DFT results

At the r2SCAN level, NaCuZnS2 (space group P2/m) shows a mass density of 4.04 g cm⁻³ and an atomisation energy per atom of 3.33 eV per atom.